First-principles data

When Ga₄Pt₆La (P-6m2, no. 187) is calculated with r2SCAN meta-GGA, the formation energy relative to the convex hull is 0.0 meV per atom, the cohesive energy of the solid is 5.36 eV atom⁻¹, the total density of states (TDOS) at E_F is 0.46 per eV per atom, the bare linear specific-heat coefficient γ_b is 11.9 mJ/(mol K²), the mass per unit volume is 14.32 g/cm³ and the spin-orbit-corrected formation energy per atom is -0.837 eV atom⁻¹. We ran r2SCAN meta-GGA on NiBa₂Si₃ (Fmmm, no. 69) and found that its formation energy relative to the convex hull is 71 meV per atom, its cohesive energy of the solid is 4.27 eV atom⁻¹, its total density of states (TDOS) at E_F is 0.70 per eV per atom, its bare linear specific-heat coefficient γ_b is 9.90 mJ/(mol K²) and its mass per unit volume is 4.68 g/cm³. We ran r2SCAN meta-GGA on Mn₂AgS₄ (P2/m, no. 10) and found that its formation energy relative to the convex hull is 17 meV per atom, its cohesive energy of the solid is 3.70 eV atom⁻¹, its total density of states (TDOS) at E_F is 0.29 per eV per atom, its bare linear specific-heat coefficient γ_b is 4.83 mJ/(mol K²) and its mass per unit volume is 4.28 g/cm³. When AuAgPt₂Mg₄ (R-3m, no. 166) is calculated with r2SCAN meta-GGA, the formation energy relative to the convex hull is 10 meV per atom, the cohesive energy of the solid is 3.72 eV atom⁻¹, the total density of states (TDOS) at E_F is 0.30 per eV per atom, the bare linear specific-heat coefficient γ_b is 5.76 mJ/(mol K²), the mass per unit volume is 9.97 g/cm³ and the spin-orbit-corrected formation energy per atom is -0.641 eV atom⁻¹.